Compound; Space group; System; Method; Remark; Result
NiPtGa6; C2/m; -; DFT-r2SCAN; -; "L* 85; a* -1; CIELAB yellow-blue coordinate b* 3; CIE 1976 a,b chroma 3"
SiH2ClI; #33; -; r2SCAN+D3(BJ); -; average volume per atom 23.9 A^3/atom
ZrTiC2; #166; -; DFT-PBEsol; -; calculated energy gap 0.00 eV
Mn3P; #82; -; DFT-r2SCAN; -; "L* 77; a* 1; CIELAB yellow-blue coordinate b* 4; CIE 1976 a,b chroma 4"
CaYAg2Ga4; Amm2; -; DFT-PBEsol; without LO-TO splitting; ω_max(Γ) 215 1/cm
HfZrTi2Fe4Ir4Ga4; #121; -; DFT-HSE06; -; average volume per atom 13.9 A^3/atom
Pt2Pb3Se3Te2; #166; -; DFT-PBEsol; -; average volume per atom 24.9 A^3/atom
Ru2ZnGa2; #127; -; DFT-r2SCAN; -; "principal EFG component Vzz at the Ru site 1.93 ×10²¹ V/m²; asymmetry parameter of the electric field gradient at Ru 0.05; absolute value of eQV_zz/h at the ruthenium nucleus 21.5 MHz; highest Ru NQR frequency 6.45 MHz; principal EFG component Vzz at the Zn site 10.9 ×10²¹ V/m²; asymmetry parameter of the electric field gradient at Zn 0.00"
ZrPd2Zn2; #12; -; DFT-r2SCAN; -; "stiffness matrix element C44 51.5 GPa; stiffness matrix element C55 38.9 GPa; stiffness matrix element C66 32.9 GPa; stiffness matrix element C15 -25.1 GPa; stiffness matrix element C25 6.5 GPa; stiffness matrix element C35 33.6 GPa"
RbSnAs; #160; -; DFT-PBEsol; -; lowest zone-center optical phonon frequency (negative if imaginary) 60.80 1/cm
CsAgMnCl4; P21/m; -; r2SCAN+U+rVV10; -; "principal EFG component Vzz at the Cs site -2.67 ×10²¹ V/m²; asymmetry parameter of the electric field gradient at Cs 0.20; absolute value of eQV_zz/h at the cesium nucleus 0.222 MHz; highest Cs NQR frequency 0.047 MHz; principal EFG component Vzz at the Ag site -3.73 ×10²¹ V/m²; asymmetry parameter of the electric field gradient at Ag 0.97"
LaPdSbO6(10-10); #163; terminated by half a plane of La2O4, with PdSb beneath; DFT-r2SCAN; -; Δz of surface La (positive away from the slab center) -0.32 angstrom